DFT results

cubic PtN2 (platinum pernitride) in Pa-3 by r2SCAN meta-GGA => square root of the per-axis mean-square displacement (MSD) of Pt at 0 K 0.022 Å, square root of the per-axis mean-square displacement (MSD) of N at 0 K 0.043 Å